| Formula | Symmetry | Functional | Result |
|---|---|---|---|
| Ag2 Ca2 Ga1 | Immm | r2SCAN | formation energy relative to the convex hull 24 meV per atom; cohesion energy 2.93 eV/atom; density of states at the Fermi level 0.40 per eV per atom; γ_bare 4.65 mJ/(mol K²); density 5.15 g cm⁻³ |
| Ge2 Ru1 Sc2 | P4/mbm | r2SCAN | formation energy relative to the convex hull 20 meV per atom; cohesion energy 5.27 eV/atom; density of states at the Fermi level 0.42 per eV per atom; γ_bare 4.95 mJ/(mol K²); density 6.48 g cm⁻³ |
| Au1 Sr1 Zn1 | Pnma | r2SCAN | formation energy relative to the convex hull 11 meV per atom; cohesion energy 2.84 eV/atom; density of states at the Fermi level 0.55 per eV per atom; γ_bare 3.87 mJ/(mol K²); density 8.18 g cm⁻³; energy of formation including the spin-orbit interaction -0.618 eV/atom |
| Am1 O8 Tc2 | P3̄m1 | r2SCAN+rVV10 | formation energy relative to the convex hull 16 meV per atom; cohesion energy 5.45 eV/atom; density of states at the Fermi level 0.18 per eV per atom; γ_bare 4.6 mJ/(mol K²); density 5.56 g cm⁻³; energy of formation including the spin-orbit interaction -1.934 eV/atom |
| C2 Nb1 Ti1 | R3̄m | r2SCAN | formation energy relative to the convex hull 7 meV per atom; cohesion energy 7.43 eV/atom; density of states at the Fermi level 0.30 per eV per atom; γ_bare 2.84 mJ/(mol K²); density 6.39 g cm⁻³ |
| NiCu2Zn6 | P-3m1 | r2SCAN | formation energy relative to the convex hull 62 meV per atom; cohesion energy 2.46 eV/atom; density of states at the Fermi level 0.22 per eV per atom; γ_bare 4.77 mJ/(mol K²); density 8.37 g cm⁻³ |
| Cu1 In1 Po1 Se1 | I2₁2₁2₁ | r2SCAN+rVV10 | formation energy relative to the convex hull 60 meV per atom; cohesion energy 3.28 eV/atom; density of states at the Fermi level 0.004 per eV per atom; γ_bare 0.04 mJ/(mol K²); density 6.83 g cm⁻³; energy of formation including the spin-orbit interaction -0.255 eV/atom |
| Cu1 O1 Zr3 | Cmcm | r2SCAN | formation energy relative to the convex hull 8 meV per atom; cohesion energy 6.04 eV/atom; density of states at the Fermi level 0.74 per eV per atom; γ_bare 8.70 mJ/(mol K²); density 7.14 g cm⁻³ |
| In1 N1 Sc1 Zr2 | P4/mmm | r2SCAN | formation energy relative to the convex hull 63 meV per atom; cohesion energy 5.59 eV/atom; density of states at the Fermi level 0.59 per eV per atom; γ_bare 6.90 mJ/(mol K²); density 6.55 g cm⁻³ |
| FeNiPd4 | Cmmm | r2SCAN | formation energy relative to the convex hull 0.0 meV per atom; cohesion energy 4.42 eV/atom; density of states at the Fermi level 0.60 per eV per atom; γ_bare 8.52 mJ/(mol K²); density 10.8 g cm⁻³ |
| Al1 Mg1 Sc1 | P6₃/mmc | r2SCAN | formation energy relative to the convex hull 57 meV per atom; cohesion energy 3.37 eV/atom; density of states at the Fermi level 0.70 per eV per atom; γ_bare 4.98 mJ/(mol K²); density 2.60 g cm⁻³ |
| Ca2 Cu4 Mg1 | I4/mcm | r2SCAN | formation energy relative to the convex hull 71 meV per atom; cohesion energy 3.11 eV/atom; density of states at the Fermi level 0.37 per eV per atom; γ_bare 6.16 mJ/(mol K²); density 4.16 g cm⁻³ |
| Ca2 Cu2 Si3 | Cmcm | r2SCAN | formation energy relative to the convex hull 63 meV per atom; cohesion energy 4.14 eV/atom; density of states at the Fermi level 0.28 per eV per atom; γ_bare 4.62 mJ/(mol K²); density 3.87 g cm⁻³ |
| Mg1 Zn1 Zr2 | P4mm | r2SCAN | formation energy relative to the convex hull 56 meV per atom; cohesion energy 3.76 eV/atom; density of states at the Fermi level 0.70 per eV per atom; γ_bare 6.64 mJ/(mol K²); density 5.51 g cm⁻³ |
| Ni1 P4 | C2/m | r2SCAN | formation energy relative to the convex hull 88 meV per atom; cohesion energy 3.82 eV/atom; density of states at the Fermi level 0.52 per eV per atom; γ_bare 6.10 mJ/(mol K²); density 3.91 g cm⁻³ |
| Sc12Co6Si | Im-3 | r2SCAN | formation energy relative to the convex hull 68 meV per atom; cohesion energy 4.51 eV/atom; density of states at the Fermi level 0.43 per eV per atom; γ_bare 19.4 mJ/(mol K²); density 4.34 g cm⁻³ |
| Hf2 Mg1 Sc2 | P3̄m1 | r2SCAN | formation energy relative to the convex hull 32 meV per atom; cohesion energy 4.49 eV/atom; density of states at the Fermi level 0.65 per eV per atom; γ_bare 7.65 mJ/(mol K²); density 6.67 g cm⁻³; energy of formation including the spin-orbit interaction 0.010 eV/atom |
| Co1 Ga1 Sc2 Se1 | P4/nmm | r2SCAN | formation energy relative to the convex hull 18 meV per atom; cohesion energy 4.66 eV/atom; density of states at the Fermi level 0.45 per eV per atom; γ_bare 5.25 mJ/(mol K²); density 5.47 g cm⁻³ |
| Ag3 Au12 Cr1 | P4/mmm | r2SCAN | formation energy relative to the convex hull 7 meV per atom; cohesion energy 3.38 eV/atom; density of states at the Fermi level 0.29 per eV per atom; γ_bare 10.9 mJ/(mol K²); density 16.4 g cm⁻³; energy of formation including the spin-orbit interaction -0.063 eV/atom |
| B1 Ca1 Pd3 | Cmcm | r2SCAN | formation energy relative to the convex hull 87 meV per atom; cohesion energy 4.68 eV/atom; density of states at the Fermi level 0.49 per eV per atom; γ_bare 5.75 mJ/(mol K²); density 7.86 g cm⁻³ |
| Sr6CuAg2 | C2/m | r2SCAN | formation energy relative to the convex hull 47 meV per atom; cohesion energy 2.37 eV/atom; density of states at the Fermi level 0.68 per eV per atom; γ_bare 14.49 mJ/(mol K²); density 3.76 g cm⁻³ |
| Cu1 Ga2 Y1 | Cmcm | r2SCAN | formation energy relative to the convex hull 40 meV per atom; cohesion energy 3.98 eV/atom; density of states at the Fermi level 0.38 per eV per atom; γ_bare 3.60 mJ/(mol K²); density 6.89 g cm⁻³ |
| Fe3 P8 Pt1 | P2/m | r2SCAN | formation energy relative to the convex hull 91 meV per atom; cohesion energy 4.33 eV/atom; density of states at the Fermi level 0.14 per eV per atom; γ_bare 3.8 mJ/(mol K²); density 6.24 g cm⁻³; energy of formation including the spin-orbit interaction -0.432 eV/atom |
| 6H-Ba₃CaIr₂O₉ | C2/c | r2SCAN | formation energy relative to the convex hull 8 meV per atom; cohesion energy 5.40 eV/atom; density of states at the Fermi level 0.22 per eV per atom; γ_bare 7.8 mJ/(mol K²); density 7.42 g cm⁻³; energy of formation including the spin-orbit interaction -2.205 eV/atom |
| Hf1 Ru1 Zn11 | C2/m | r2SCAN | formation energy relative to the convex hull 72 meV per atom; cohesion energy 2.34 eV/atom; density of states at the Fermi level 0.37 per eV per atom; γ_bare 11.2 mJ/(mol K²); density 8.73 g cm⁻³; energy of formation including the spin-orbit interaction -0.116 eV/atom |
| Ir5 Mg6 Zn1 | Cmmm | r2SCAN | formation energy relative to the convex hull 76 meV per atom; cohesion energy 4.27 eV/atom; density of states at the Fermi level 0.39 per eV per atom; γ_bare 11.0 mJ/(mol K²); density 10.84 g cm⁻³; energy of formation including the spin-orbit interaction -0.303 eV/atom |
| C2 S1 Zn1 Zr4 | P6̄m2 | r2SCAN | formation energy relative to the convex hull 60 meV per atom; cohesion energy 6.37 eV/atom; density of states at the Fermi level 0.56 per eV per atom; γ_bare 10.48 mJ/(mol K²); density 6.18 g cm⁻³ |
| Rh1 Se2 Ti6 | P6̄2m | r2SCAN | formation energy relative to the convex hull 71 meV per atom; cohesion energy 5.06 eV/atom; density of states at the Fermi level 0.59 per eV per atom; γ_bare 12.42 mJ/(mol K²); density 6.30 g cm⁻³ |
| C1 Co6 Ge2 | P4/mmm | r2SCAN | formation energy relative to the convex hull 173 meV per atom; cohesion energy 4.73 eV/atom; density of states at the Fermi level 0.45 per eV per atom; γ_bare 9.54 mJ/(mol K²); density 8.68 g cm⁻³ |
| Ag1 As2 Pd8 | Cm | r2SCAN | formation energy relative to the convex hull 38 meV per atom; cohesion energy 4.02 eV/atom; density of states at the Fermi level 0.43 per eV per atom; γ_bare 11.2 mJ/(mol K²); density 10.67 g cm⁻³ |
| Fe1 H5 Zr2 | P4/ncc | r2SCAN | formation energy relative to the convex hull 65 meV per atom; cohesion energy 3.89 eV/atom; density of states at the Fermi level 0.20 per eV per atom; γ_bare 3.68 mJ/(mol K²); density 5.97 g cm⁻³ |
| Ba3Ga2Ge2 | C2/m | r2SCAN | formation energy relative to the convex hull 84 meV per atom; cohesion energy 3.39 eV/atom; density of states at the Fermi level 0.52 per eV per atom; γ_bare 8.54 mJ/(mol K²); density 5.25 g cm⁻³ |